First-principles data

Crystal	Space group	Functional	Result
hexagonal LiErGe	P-62m	r²SCAN	Drude plasma frequency 0.90 eV; rms band velocity at the Fermi level 3.87 ×10⁵ m/s; electrical resistivity times electron MFP 259 ×10⁻¹⁶ Ω m²; smallest intraband plasma frequency 0.64 eV; maximum plasma frequency 1.27 eV; ρ × λ (best axis) 153 ×10⁻¹⁶ Ω m²
tetragonal LaScPd	P4/nmm	r²SCAN	Drude plasma frequency 4.03 eV; rms band velocity at the Fermi level 3.87 ×10⁵ m/s; electrical resistivity times electron MFP 12.1 ×10⁻¹⁶ Ω m²; smallest intraband plasma frequency 3.49 eV; maximum plasma frequency 4.93 eV; ρ × λ (best axis) 8.39 ×10⁻¹⁶ Ω m²
CsCl-type RhGa	-	r²SCAN	Drude plasma frequency 5.32 eV; rms band velocity at the Fermi level 7.08 ×10⁵ m/s; electrical resistivity times electron MFP 14.3 ×10⁻¹⁶ Ω m²
MgNiAl3	P21/m	r²SCAN	Drude plasma frequency 5.81 eV; rms band velocity at the Fermi level 7.91 ×10⁵ m/s; electrical resistivity times electron MFP 12.2 ×10⁻¹⁶ Ω m²; smallest intraband plasma frequency 4.78 eV; maximum plasma frequency 6.60 eV; ρ × λ (best axis) 9.52 ×10⁻¹⁶ Ω m²